DFT results

At the r2SCAN level, orthorhombic MgCd₂S₃ [Imm2] shows a Cd 4d orbital occupancy per atom of 10, a barycentre of the filled part of the Cd 4d band referenced to the valence band edge E_v of -7.33 eV, a S 3p orbital occupancy per atom of 5.3 and a barycentre of the filled part of the S 3p band referenced to the valence band edge E_v of -1.78 eV. According to r2SCAN, monoclinic Mg₂MnTaN₄ [P2/m] has a free-carrier plasma energy without interband screening of 2.25 eV, a lowest principal unscreened plasma frequency of 1.71 eV, an energy of the lowest plasmon mode of 21.87 eV, an opaque-surface solar absorptance α_sol of 72 %, a luminous transmittance of a 10 nm thick film of 59 % and an energy width ΔE of the hyperbolic window of 0.15 eV. At the HSE06 + spin-orbit coupling level, electrons in Al(SO4)(OH) [C2/c] shows a maximum PF/τ at 300 K of 2.9 ×10¹⁰ W/(m K² s), a maximum PF/τ at 600 K of 8.0 ×10¹⁰ W/(m K² s) and a maximum PF/τ at 900 K of 14 ×10¹⁰ W/(m K² s). At the r2SCAN level, Ba4Au3Ge5 [P-6m2] shows a density ρ of 7.35 g/cm^3. According to r2SCAN, rhombohedral Li₂Mg(CO₃)₂ [R-3] has a density ρ of 2.63 g/cm^3, a decomposition energy (negative if stable) of 18 meV/atom and a cohesion energy of 5.47 eV/atom. According to r2SCAN, orthorhombic Zn₃(VO)₂(PO₄)₄ [Fmm2] (remark: has imaginary modes) has a most imaginary phonon frequency of -38 cm⁻¹, a max. phonon frequency of 1354 cm⁻¹ and a highest LO phonon frequency at Γ of 1354 cm⁻¹. According to r2SCAN+rVV10, trigonal Ba₂W₃S₈ [P321] has a bulk elastic modulus of 45 GPa. According to r2SCAN, rhombohedral TiNb₃O₆ [R-3] (temperature: 300, grain: 50) has a c-axis κ_lat at 300 K from first-principles Boltzmann transport (r²SCAN) of 13.04 W/m·K and a κ_L/κ_L,bulk for a grain size of 50 nm (r2SCAN, 300 K) of 37 %. According to HSE06, rhombohedral Cd₅SSe₃Te [R3m] has an atomic volume of 29 A^3/atom. According to r2SCAN, monoclinic Ti₈ZnBi₂ [C2/m] has an elastic constant C11 of 130 GPa, an elastic constant C12 of 88.7 GPa, an elastic constant C13 of 59.8 GPa, an elastic constant C22 of 127 GPa, an elastic constant C23 of 82.2 GPa and an elastic constant C33 of 163 GPa. At the r2SCAN level, orthorhombic Ti₆NiC₄ [Cmcm] shows a CIE 1976 lightness of 73, a redness (a*) of -1, a color parameter b* of -2 and a C* value in CIELAB color space of 2. At the HSE06 level, electrons in Pb2TmSbO6 [R-3] shows a thermoelectric power (TEP) at 600 K with doping of 1e+18 per cubic centimetre of -569 μV/K, a thermoelectric power (TEP) at 600 K with doping of 1e+19 per cubic centimetre of -372 μV/K, a thermoelectric power (TEP) at 600 K with doping of 1e+20 per cubic centimetre of -185 μV/K and a thermoelectric power (TEP) at 600 K with doping of 1e+21 per cubic centimetre of -57 μV/K. At the HSE06 level, tetragonal Mg₂ZnBeSe₄ [I-4] shows a calculated energy gap of 3.5 eV. According to r2SCAN, monoclinic Ba₂Au₂In [C2/c] (remark: metallic, and in good metals electrons carry most of the heat) has a bulk modulus divided by modulus of rigidity of 2.67, a longitudinal speed of sound of 2.64 km/s, a transverse wave speed c_T of 1.32 km/s, an average acoustic velocity of 1.48 km/s, a Debye temp. of 141 K and a κ_min of 0.30 W/m·K. At the r2SCAN level, cubic Ta₁₃W₃(110) surface [Pm-3m] (remark: on the Ta3W side of (110), C next to Ta, H to Ta and W) shows a ΔE‡_diss from CH₄(g) (r²SCAN) of 0.49 eV, a CH₄ dissociation TS energy (r2SCAN) of 0.49 eV and a dissociative chemisorption energy of CH₄ with fragments on neighbouring sites at the r²SCAN level of -1.41 eV. According to r2SCAN shifted to the HSE06 gap, elpasolite-type K₂NaGaF₆ [Fm-3m] has a static refractive index n(0) of 1.41, an electronic contribution to the dielectric constant of 1.99, a refractive index n (λ = 589 nm) of 1.41, a ν_d of 110, a direct absorption edge (α = 1 μm⁻¹) of 9.12 eV and a calculated energy difference ΔE (absorption onset minus band gap) of 0.40 eV. At the r2SCAN+rVV10 level, GdSb(100) deposited on Cu(111), lattice match 2 shows a work of separation W_sep of 1.90 J m-2, a shortest interatomic distance across the interface of 2.61 Å and a work function of GdSb minus that of Cu of -0.806 eV. At the r2SCAN+rVV10 level, triclinic C₇H₅Cl₂FN₂O₃ [P-1] shows an electron band mass of 2.50 m₀. At the r2SCAN+rVV10 level, I-42d SiO2(001), distorted by relaxation, on Fm-3m ZrN(100) (remark: this method missed its lab check) shows an out-of-plane static dielectric constant of the film material (bulk value) of 4.02 and a bulk electronic dielectric constant of the film material normal to the interface of 2.21. At the HSE06 level, monoclinic Pb₆S₅ [C2/m] shows a calculated E_g (with SOC) of 0.00 eV. According to r2SCAN+rVV10, tetragonal Ba₂Cu₃AgSb₄ [P-4m2] has an average Bader charge of Ba of 1.27 e, an average Bader charge of Cu of -0.10 e, an average Bader charge of Ag of -0.22 e and an average Bader charge of Sb of -0.51 e. At the r2SCAN+rVV10 level, tetragonal MgCdZn₂Se₄ [I-42m] shows a percent change in lattice parameter a per 1% change in volume of 0.36 and a Δc/c (%) per 1% ΔV/V of 0.28. At the r2SCAN+U+rVV10 level, TlHgMn2Cl8 [P-1] shows a magnetisation μ_0M of 0.35 T. At the r2SCAN level, orthorhombic Fr₄Br₃I [Cmmm] shows a lowest ω_opt(Γ) (< 0 if imaginary) of 16.93 cm⁻¹, a relative permittivity ε_r (electronic contribution, averaged over directions) of 2.569 and a polarization-averaged long-wavelength refractive index of 1.603.